Cu2SiSe3 (Cc) by HSE06 -> total spin moment 0.00 μB/formula unit
FePtCu2 (P4mm) by r²SCAN+SOC (remark: another spin order may be lower) -> total spin moment 3.30 μB/formula unit